Computed values

TiAg2Al3 (Pm) was studied in optPBE-vdW, where its cell volume V equals 101.4 Å³ and its number of atoms in the cell equals 6.
MnU₂Si₃ (Pmm2) was studied in r2SCAN, where its cell volume V equals 112.9 Å³, its number of formula units Z equals 1 and its volume per atom equals 18.81 Å³.
LN (LiNbO₃) (C2/m) was studied in SevenNet-0 (machine-learned potential), where its cell volume V equals 252.0 Å³ and its number of atoms in the cell equals 20.
CdZnHgSSe₂ (P1) was studied in r2SCAN+SOC, where its cell volume V equals 153.5 Å³, its number of atoms in the cell equals 6 and its volume per atom equals 25.58 Å³.
Nb2W5 (R-3m) was studied in PET-OMat-S (machine-learned potential), where its cell volume V (hexagonal axes) equals 350.7 Å³, its number of atoms in the cell equals 21 and its volume per atom equals 16.70 Å³.
Within WC, Cd₃Sn₃STe₅ (Cm) is found to have a cell volume V of 664.9 Å³ and a number of atoms in the cell of 24.
Within MACE-MPA-0 (machine-learned potential), AlInNSb (Pmm2) (remark: doubtful: it relaxed to a cell whose proportions differ from the given one's by over 8%) is found to have a cell volume V of 83.04 Å³ and a number of formula units Z of 1.
Al₃Tb₂Ge₄ (Cmce) was studied in r2SCAN, where its cell volume V (Z = 4) equals 691.2 Å³.
ZnPtCoO₄ (Imma) was studied in PBEsol, where its cell volume V (Z = 4) equals 305.8 Å³.
Within WC, wurtzite mercuric telluride (P6₃mc) is found to have a cell volume V of 138.6 Å³ and a number of atoms in the cell of 4.
SrCu2Al3 (P6/mmm) was studied in HSE06, where its cell volume V equals 109.2 Å³ and its number of formula units Z equals 1.
MnY₂Mg₂S₆ (C2/m) was studied in PBEsol, where its cell volume V (22 atoms) equals 450.5 Å³.
CuS₂C₂O₆F₆ (P-1) was studied in r2SCAN+D3(BJ), where its cell volume V (17 atoms) equals 208.2 Å³.
Within PET-OMat-S (machine-learned potential), Zn₂BeTe₃ (Imm2) is found to have a cell volume V (12 atoms) of 325.2 Å³.
InLuO₂F₂ (Pc) was studied in SevenNet-0 (machine-learned potential), where its cell volume V (12 atoms) equals 160.5 Å³.
Sn₄InAg₂Au (P-3m1) was studied in PBEsol, where its cell volume V equals 190.8 Å³ and its number of formula units Z equals 1.